NiCa2Ge2 in C2/m, #12 was studied in r2SCAN meta-GGA, where its unit-cell volume (Z = 4) equals 412.2 Å³.
Within r²SCAN+rVV10, Sc5Si3 in P63/mcm is found to have a unit-cell volume (Z = 2) of 312.2 Å³ and a volume per atom of 19.51 Å³.
Within GGA-PBE, ScTi2Fe2Al3 in P4mm is found to have a unit-cell volume of 119.8 Å³ and a number of formula units Z of 1.
Within GGA-PBEsol, Lu4PbBaO8 in Amm2, #38 is found to have a unit-cell volume (28 atoms) of 405.7 Å³.
Al2InAu3Pd3 in P-62m, #189 was studied in r2SCAN meta-GGA, where its unit-cell volume equals 147.3 Å³ and its number of formula units Z equals 1.
Within r2SCAN meta-GGA, Sr2V(PO4)3 in C2/c is found to have a unit-cell volume of 949.0 Å³ and a number of atoms in the cell of 72.
SiGe7 in P3m1 was studied in GGA-PBEsol, where its unit-cell volume equals 179.1 Å³ and its number of formula units Z equals 1.
Within r2SCAN meta-GGA, Sn in P4/nmm (remark: doubtful) is found to have a unit-cell volume (2 atoms) of 56.93 Å³.
Within PBE+D3, low-BaSi2O5 is found to have a unit-cell volume (32 atoms) of 483.2 Å³.
Within HSE06 hybrid DFT, CaSiF6 in R-3, #148 (remark: doubtful: the pseudopotential, basis or grid may have caused an error) is found to have a unit-cell volume (hexagonal axes, Z = 3) of 358.6 Å³.
Within PBE+D3, Cu is found to have a unit-cell volume of 45.03 Å³ and a number of atoms in the cell of 4.
ScBiF6 in R-3, #148 was studied in GGA-PBEsol, where its unit-cell volume (hexagonal axes) equals 456.4 Å³ and its number of atoms in the cell equals 24.
UKS3 in I4/mcm, #140 was studied in r2SCAN meta-GGA, where its unit-cell volume (Z = 4) equals 544.4 Å³.
W2MoB6 in R-3m, #166 was studied in HSE06 hybrid DFT, where its unit-cell volume (hexagonal axes, Z = 3) equals 234.0 Å³.
Within MACE-MPA-0 (machine-learned potential), Y2Ga2AlN5 in R-3m is found to have a unit-cell volume (hexagonal axes) of 341.1 Å³ and a number of formula units Z of 3.
Within r2SCAN meta-GGA, CuPd3Te in P21/m, #11 is found to have a unit-cell volume of 158.8 Å³ and a number of formula units Z of 2.